First-principles data

Q: What does r²SCAN give for CaAs$_2$Se$_4$ in Pc?
A: The formation energy is -0.71 eV per atom.

Task: estimate the r²SCAN result for MoRh$_2$Pt$_2$ in C2/m.
Answer: Drude plasma energy ħΩ_p 4.90 eV, root-mean-square Fermi velocity 3.59 ×10⁵ m/s, λ × ρ$_0$ 7.95 ×10⁻¹⁶ Ω m², minimum plasma energy ħω_p 4.45 eV, maximum plasma frequency 5.21 eV and ρλ product along the best axis 7.14 ×10⁻¹⁶ Ω m²

Q: What does r2SCAN+rVV10 give for Cs$_2$NiCrS$_4$ in Fddd?
A: The electron band mass is 4.10 m_0.

Task: estimate the r2SCAN+rVV10 result for YRh$_2$(111) on TbHg(111), lattice match 2.
Answer: W$_{sep}$ 3.94 J/m², shortest interfacial contact distance 2.73 Å and work function of YRh$_2$ minus that of TbHg 0.619 eV